Calculated properties

tetragonal TiCrN (P4/nmm) was studied in SCAN, where its density of states within about 0.2 eV of the Fermi level equals 0.574 states/eV per atom. Within DFT (PBEsol), rhombohedral LuTi30C31 (R-3) is found to have a density of 5.31 g/cm³ and a states at Fermi level of 0.14 per eV per atom. Within r2SCAN meta-GGA, monoclinic CaFeCl5 (C2/c) (remark: not the ground state) is found to have a density of 2.507 g/cm³, a mean distance to the nearest neighbour of 2.415 Å, a lattice constant a of 10.93 Å, a lattice constant b of 7.751 Å, a lattice constant c of 9.389 Å and a β of the conventional cell of 114.6 °. tetragonal Mg6GaSn (P4/mmm) was studied in r2SCAN meta-GGA, where its width of hyperbolic range equals 0.00 eV and its mean interband ε2 from 800 to 2500 nm equals 31.